Calculated properties

Q: What does DFT (r2SCAN) give for tetragonal LuSc5Au6Sb8 (I-4, No. 82)?
A: The conventional cell volume is 902.0 Å³ and the number of atoms in the cell is 40.

Q: What does DFT-PBEsol give for Co2Ni3Cu2 (I4mm)?
A: The conventional cell volume is 149.0 Å³ and the number of formula units Z is 2.

Q: What does r²SCAN+U give for monoclinic TlFe(PO4)2 (C2/m, No. 12)?
A: The conventional cell volume is 288.2 Å³, the number of atoms in the cell is 24 and the volume per atom is 12.01 Å³.

Q: What does GFN1-xTB (tight binding) give for hexagonal BP (P6_3/mmc, No. 194)?
A: The conventional cell volume is 63.00 Å³ and the number of atoms in the cell is 4.

Q: What does vdW-DF3-opt2 give for hexagonal NbRu2 (P-6m2, No. 187)?
A: The conventional cell volume (6 atoms) is 89.34 Å³.

Task: estimate the DFT (r2SCAN) result for trigonal CsHoW2O8 (P-3m1, No. 164).
Answer: conventional cell volume 256.2 Å³ and number of formula units Z 1

Task: estimate the hybrid DFT (HSE06) result for orthorhombic LaVO3 (Imma, No. 74).
Answer: conventional cell volume 239.9 Å³ and number of atoms in the cell 20

Task: estimate the HISS+SOC result for monoclinic In2SnGeSe4 (P2/m, No. 10).
Answer: conventional cell volume 197.4 Å³ and number of formula units Z 1

Q: What does DFT-PBEsol give for orthorhombic LiBH4 (Pnma, No. 62)?
A: The conventional cell volume is 200.2 Å³, the number of atoms in the cell is 24 and the volume per atom is 8.340 Å³.

Task: estimate the r²SCAN+rVV10 result for monoclinic C10H14 (P2_1/c, No. 14).
Answer: conventional cell volume 400.8 Å³, number of formula units Z 2 and volume per atom 8.350 Å³

Task: estimate the AM05 result for monoclinic InGaAlP3 (Cm, No. 8).
Answer: conventional cell volume 262.8 Å³ and number of formula units Z 2

Task: estimate the DFT (r2SCAN) result for tetragonal Co5Si2B (I4/mcm, No. 140).
Answer: conventional cell volume 317.4 Å³ and number of formula units Z 4

Q: What does DFT-PBEsol give for rhombohedral ordered CdHf0.5Zr0.5O3 (R3, No. 146)?
A: The conventional cell volume (hexagonal axes, 30 atoms) is 382.8 Å³ and the volume per atom is 12.76 Å³.

Task: estimate the DFT (r2SCAN) result for NaHf2RuO7 (Cmcm).
Answer: conventional cell volume (Z = 4) 514.4 Å³ and volume per atom 11.69 Å³

Task: estimate the DFT-PBEsol result for monoclinic VCu (P2_1/m, No. 11).
Answer: conventional cell volume (Z = 20) 485.6 Å³

Q: What does DFT (r2SCAN) give for alpha-Ti3C2Si?
A: The conventional cell volume (Z = 2) is 144.5 Å³.